Computed values

PuZrF6 in R-3m was studied in r2SCAN+U, where its volume equals 22.3 Å³/atom.
TaNbWMn in F-43m was studied in r2SCAN, where its volume equals 15.7 Å³/atom.
Within r2SCAN, Pu(BH4)2 in R-3m is found to have a volume of 8.4 Å³/atom.
Within r2SCAN, Ti2Mo13 in P-1, triclinic is found to have a volume of 15.6 Å³/atom.